Calculated properties

monoclinic Ag₆ZrSc (space group No. 12); r²SCAN; absorption of a small sphere in water (400 to 700 nm): 22 μm²/μm³; absorption of a small sphere in water (700 to 1350 nm): 6.2 μm²/μm³
TlAg6O8(NO3) (space group Fmm2); r²SCAN; states at the Fermi level per eV per atom of its element (Tl 6s): 0.00; states at the Fermi level per eV per atom of its element (Tl 6p): 0.071; states at the Fermi level per eV per atom of its element (Ag 4d): 0.58; states at the Fermi level per eV per atom of its element (N 2p): 0.007; states at the Fermi level per eV per atom of its element (O 2p): 0.41
cubic Sn₃Rh₄Nb₄Sb (space group No. 215), on the lattice of Nb4Rh4Bi3Sb; HSE; calculated band gap: 0.00 eV
LiHfPtAl (space group F-43m); r²SCAN; hole mass (harmonic mean over directions): 0.697 m_e
P-3m1 BaMg2As2(0001) on I4/mmm Bi2O2Se(101); r²SCAN+rVV10 with HSE06 band edges; valence offset (film less substrate): 1.05 eV; conduction offset (film less substrate): 1.68 eV
orthorhombic PtNb (space group No. 51), -1.6% uniaxial strain along [001]; SG4; volume: 15.7 Å³ per atom
monoclinic C₈H₈BrNO₂ (space group No. 4), at 1 GPa; r²SCAN+D3(BJ); calculated band gap: 2.58 eV
tetragonal FeBa₂O₃F (space group No. 129); r²SCAN+U shifted to the HSE06 gap; onset of direct absorption at 1 per μm: 3.91 eV; calculated onset above band gap: 0.10 eV; onset of direct absorption at 10 per μm: 4.06 eV; direct absorption at 589 nm: 0.00 per μm; efficiency of an ideal solar cell 0.5 μm thick by direct absorption: 0.1 %
Pb4Zr3TiO12 (space group Cm); r²SCAN; mean electron effective mass: 0.96 electron masses
orthorhombic ZnMg₂O₃ (space group No. 36), Zn vacancy defect (v(Zn)); r²SCAN with HSE06 band edges; unpaired electrons (charge -1): 1; unpaired electrons (charge -2): 0.00
trigonal ZrSiC₂ (space group No. 156), at 7.5 GPa; PET-OMat-S+D3(BJ) (machine-learned potential) (remark: without LO-TO splitting); highest zone-center phonon frequency: 820 cm⁻¹
Zr2S3Se (space group Pmn21); HSE06+D3; calculated smallest direct gap: 1.612 eV
Co2Sb3Te (space group Pm); r²SCAN; nearest neighbours (Co–Sb): 2.52 Å; nearest neighbours (Co–Te): 2.52 Å
tetragonal RuLaSi (space group No. 129); GGA-PBEsol; resistivity at 300 K of a square wire 8 nm wide: 43.9 μΩ cm
cubic Cu₃Ni (space group No. 221); r²SCAN; bulk modulus: 179 GPa
Lu2OSeF2 (space group R-3m); GGA-PBEsol; hole mass (harmonic mean over directions): 0.592 m_e; shear modulus (Hill average): 58.79 GPa; Young's modulus (Hill average): 152.1 GPa; elastic constant C11: 207.5 GPa; elastic constant C12: 109.7 GPa
hexagonal antiperovskite Ba₃LiN, (112̄0) surface plane, Ba-terminated, with LiBaN beneath; r²SCAN+rVV10; outer atoms move out from slab middle (Ba): 0.05 Å
monoclinic Au₂Cu₈Si (space group No. 12); r²SCAN; field gradient Vzz (Si): 0.86 ×10²¹ V/m²; field gradient's asymmetry (Si): 0.92
cubic CoCrTa₂ (space group No. 225), on the lattice of Ta2CrRu; DFT-LDA; density of states within about 0.2 eV of the Fermi level: 0.854 states/eV per atom; mean Fermi velocity: 2.951 10⁵ m/s; spin polarisation near the Fermi level: 29.36 %; largest spin moment on one atom: 0.836 μB
hexagonal Hf₆BAs₂ (space group No. 189); r²SCAN; colour CIELAB (L*): 79; colour CIELAB (a*): 0.00; colour CIELAB (b*): 4; colour CIELAB (C*): 4
orthorhombic Au₂Mn (space group No. 71), on the lattice of MnPt2; OFR2; net magnetic moment: 1.31 μB per atom [measured: unstrained Au2Mn (I4/mmm): saturation moment per atom = 1.16 μB (in a saturating field, field-induced ferromagnetic state, above 20 kOe)]
SbI3Br2Cl6 (space group P-1); r²SCAN+rVV10; electron density of states mass: 3.9 m_e; effective density of conduction states at 300 K: 1.9e+20 per cm³; distance to the next conduction band: 0.53 eV; hole mass: 3.0 m_e; hole density of states mass: 5.5 m_e; effective density of valence states at 300 K: 3.3e+20 per cm³
trigonal Sn₆Ti₁₀B (space group No. 162); r²SCAN; electrons per atom (filled shells, Ti 3d): 2.9; band centre from the Fermi level (filled shells, Ti 3d): -1.46 eV; electrons per atom (filled shells, Sn 5s): 1.4; band centre from the Fermi level (filled shells, Sn 5s): -7.98 eV; electrons per atom (filled shells, Sn 5p): 3.1; band centre from the Fermi level (filled shells, Sn 5p): -2.91 eV
tetragonal Co₉MoTa₂ (space group No. 123); r²SCAN+SOC; magnetic anisotropy constant: -0.098 MJ/m³; magnetic anisotropy energy: -0.0095 meV per magnetic atom; spin magnetisation: 0.38 T